First-principles data

Within AM05, LaAu2Ge2 (I4/mmm) is found to have a longitudinal velocity of sound of 3.75 km/s, a transverse sound velocity vt of 1.91 km/s and a θ_Debye of 231 K.
a-Si0.56Al0.23B0.21O0.89N0.59 was studied in r²SCAN+rVV10 (remark: a learned potential made the glass), where its longitudinal sound velocity vl equals 8.07 km/s and its transverse speed of sound equals 4.67 km/s.
amorphous Si50B35P15 oxide was studied in r²SCAN+rVV10 (remark: a learned potential made the glass), where its longitudinal sound velocity vl equals 4.88 km/s and its transverse speed of sound equals 2.95 km/s.
amorphous Si61Al15Mg13B11 oxynitride with 61% N was studied in r²SCAN+rVV10 (remark: a learned potential made the glass), where its longitudinal sound velocity vl equals 8.50 km/s and its transverse speed of sound equals 4.86 km/s.